ordered PbSnMg0.5Cd0.5Se3 (C2) | PBEsol | cell volume: 610.8 Å³ | number of atoms in the cell: 24